DFT results

We ran SevenNet-0+D3(BJ) (machine-learned potential) on orthorhombic In5B2P5As2 (Imm2) and found that its cell volume (28 atoms) is 590.1 Å³.
We ran HSE06 hybrid DFT on chalcopyrite CdSiAs2 and found that its cell volume (16 atoms) is 382.5 Å³.
We ran r2SCAN meta-GGA on ZrGeSi (Cmcm) and found that its cell volume is 210.1 Å³ and its number of formula units Z is 4.
We ran r2SCAN meta-GGA on tetragonal K2ZnSnSe4 (I-42m) and found that its cell volume is 441.9 Å³ and its number of atoms in the cell is 16.
We ran DFT (PBEsol) on V2MnRu3 (P4/mmm) (remark: not the ground state) and found that its cell volume (6 atoms) is 78.89 Å³ and its volume per atom is 13.15 Å³.
We ran r2SCAN meta-GGA on monoclinic Mn12Rh4N (P2/m) and found that its cell volume (Z = 1) is 231.4 Å³.
When monoclinic Zr2NiS4 (Cm) is calculated with DFT (PBEsol), the cell volume (Z = 2) is 260.1 Å³.
We ran r2SCAN meta-GGA on orthorhombic CdSiAsP (I2_12_12_1) and found that its cell volume (Z = 4) is 360.0 Å³.
We ran r2SCAN+rVV10 on monoclinic SbP2 (P2/m) and found that its cell volume (12 atoms) is 288.8 Å³.
When TaMnRhAl (F-43m) is calculated with PET-OMat-S (machine-learned potential), the cell volume (Z = 4) is 226.5 Å³.
When Rh6SiAsP (I4mm) is calculated with DFT (PBEsol), the cell volume is 258.7 Å³ and the number of formula units Z is 2.
We ran PBE+D3(BJ) on AgAu2In (F-43m) and found that its cell volume (Z = 4) is 289.8 Å³.